molybdenum(V) oxide (Mo2O5) [Fddd] by r2SCAN+U => magnetic moment 0.00 μB/formula unit
CsLuMnSe3 [Cmcm] by r2SCAN+rVV10 => total spin moment 0.00 μB/formula unit
YbBi2 [Cmcm] by r2SCAN meta-GGA => total spin moment per formula unit 0.00 μB
MgS2 [R-3m] by HSEsol => magnetic moment per formula unit 0.00 μB
Ta2S9 [P-1] by r2SCAN+rVV10 => magnetic moment 0.00 μB/formula unit
CsTiTe2 [P-3m1] by r2SCAN meta-GGA (remark: the magnetic order is undecided) => total magnetic moment per formula unit 1.0 μB
V4InGeN2 [P-6m2] by r2SCAN meta-GGA => net magnetic moment 0.43 μB per formula unit
K4Ge3Si20 [Pm-3n] by r2SCAN meta-GGA => magnetic moment 0.00 μB/formula unit
Ti3Cu2Al [Fd-3m] by r2SCAN meta-GGA => magnetic moment per formula unit 2.9 μB
BaSr4Ti5O15 [P4/mmm] by HSE06 hybrid DFT => total spin moment 0.00 μB per formula unit
Na2MnS2 [Ibam] by DFT (PBE) => net magnetic moment 0.00 μB/formula unit
V2Cr2C3 [C2/m] by r2SCAN meta-GGA => total magnetic moment per formula unit 0.00 μB
Ti4CrGe3 [I4/mcm] by r2SCAN meta-GGA => magnetic moment 0.00 μB per formula unit
TlNi(BO3)2 [R-3] by r2SCAN+U => magnetic moment 1.0 μB/formula unit
Ti2SiC [P6_3/mmc] by r2SCAN meta-GGA => magnetic moment 0.00 μB per formula unit
FeIr2Zn [P4/mmm] by DFT-LDA (remark: not the ground state) => total magnetic moment per formula unit 1.43 μB
Ti3C [Cm] by r2SCAN meta-GGA => net magnetic moment 0.00 μB per formula unit
tungsten disulphide (WS2) [Pm] by DFT (PBE) => total spin moment per formula unit 0.04 μB
K3GdAs2S8 [C2/c] by r2SCAN+rVV10 (remark: the magnetic order is undecided) => net magnetisation 7.0 μB per formula unit
Ti3Al7 [I41/amd] by r2SCAN meta-GGA => net magnetic moment 0.00 μB/formula unit
Zn2PdO3 [P2/m] by r2SCAN meta-GGA => net moment 0.00 μB/formula unit
MnNiRuGa [F-43m] by r2SCAN meta-GGA => total spin moment 4.1 μB/formula unit
Pt2BeAl [Fm-3m] by r2SCAN meta-GGA => magnetic moment 0.00 μB per formula unit
ZnThO3 [Pnma] by r2SCAN meta-GGA => magnetic moment 0.00 μB/formula unit
Ta2H7SiAs3O18 [Pc] by r2SCAN meta-GGA => total magnetic moment per formula unit 0.00 μB
Zn28PdO30 [P31m] by r2SCAN meta-GGA => magnetic moment 0.00 μB/formula unit
Er3NiSi5 [P-62m] by r2SCAN meta-GGA (remark: 4f moments left out) => net moment 0.00 μB/formula unit
Hf4CoNi [I422] by r2SCAN meta-GGA => magnetic moment per formula unit 1.08 μB
MnAsSe [P2_1/c] by HSE06 hybrid DFT => magnetic moment per formula unit 1.73 μB
L12 Co3Pt by MGGAC => total spin moment 6.10 μB per formula unit
MnFe2Co4Ni5 [Pmmm] by vdW-DF (remark: another spin order may be lower) => total spin moment per formula unit 16.30 μB
ZrV2SnSe8 [C2] by vdW-DF-cx (remark: another spin order may be lower) => magnetic moment per formula unit 2.01 μB